Calculated properties

Task: estimate the vdW-DF2 result for chalcopyrite copper indium disulfide.
Answer: cell volume V (Z = 4) 381.9 Å³

Q: What does MS-B86bl give for MgZrPdIn in F-43m, cubic?
A: The cell volume V is 310.2 Å³, the number of atoms in the cell is 16 and the volume per atom is 19.39 Å³.

Q: What does r2SCAN+rVV10 give for In4AsP3 in P-43m, cubic?
A: The cell volume V is 209.0 Å³, the number of formula units Z is 1 and the volume per atom is 26.12 Å³.

Q: What does r2SCAN+rVV10 give for Mn4SeS3 in P4/mmm, tetragonal?
A: The cell volume V is 141.8 Å³ and the number of atoms in the cell is 8.

Task: estimate the PBEsol result for NaTaN2 in R-3m, rhombohedral.
Answer: cell volume V (hexagonal axes) 141.9 Å³ and number of atoms in the cell 12

Task: estimate the r2SCAN+rVV10 result for Na3SbSe3 in P2_13, cubic.
Answer: cell volume V 710.6 Å³, number of atoms in the cell 28 and volume per atom 25.38 Å³

Q: What does r2SCAN+rVV10 give for Na3GdI6 in C2, monoclinic?
A: The cell volume V is 753.4 Å³ and the number of atoms in the cell is 20.

Task: estimate the r2SCAN result for Ag4Au5Sn in P4/mmm, tetragonal.
Answer: cell volume V (10 atoms) 183.4 Å³

Task: estimate the r2SCAN result for SrAl2Si2O8 in P-4.
Answer: cell volume V (Z = 1) 194.2 Å³

Task: estimate the SevenNet-0 (machine-learned potential) result for magnesite (MgCO3) in R-3c.
Answer: cell volume V (hexagonal axes, 30 atoms) 289.4 Å³

Task: estimate the PBE result for titanium(IV) oxide-II in Pbcn, orthorhombic.
Answer: cell volume V 125.8 Å³ and number of formula units Z 4

Task: estimate the PBEsol result for BaCaHf2O6 in Pm, monoclinic.
Answer: cell volume V 140.0 Å³ and number of formula units Z 1